Mg₃MnPd₁₂ (#123) / DFT (r2SCAN) / V_zz at the Mn nucleus -0.27 ×10²¹ V/m² / Mn quadrupolar asymmetry parameter η_Q 0.00 / abs(C_Q) for Mn 2.18 MHz / highest pure quadrupole resonance frequency of manganese 0.654 MHz
C₁₂H₁₅Cl₂NO₂S (#9) / r2SCAN+rVV10 / V_zz at the N nucleus -10.1 ×10²¹ V/m² / N quadrupolar asymmetry parameter η_Q 0.39 / abs(C_Q) for N 4.99 MHz / highest pure quadrupole resonance frequency of nitrogen 4.23 MHz / V_zz at the S nucleus 2.26 ×10²¹ V/m² / S quadrupolar asymmetry parameter η_Q 0.61
BaRhGe₂ (#63) / DFT (r2SCAN) / V_zz at the Ba nucleus 1.98 ×10²¹ V/m² / Ba quadrupolar asymmetry parameter η_Q 0.76 / abs(C_Q) for Ba 11.3 MHz / highest pure quadrupole resonance frequency of barium 6.18 MHz / V_zz at the Rh nucleus 3.71 ×10²¹ V/m² / Rh quadrupolar asymmetry parameter η_Q 0.96
2H-CuCrO₂ / r2SCAN+U / V_zz at the Cu nucleus -7.98 ×10²¹ V/m² / Cu quadrupolar asymmetry parameter η_Q 0.00 / abs(C_Q) for Cu 42.4 MHz / highest pure quadrupole resonance frequency of copper 21.2 MHz / V_zz at the Cr nucleus 1.43 ×10²¹ V/m² / Cr quadrupolar asymmetry parameter η_Q 0.16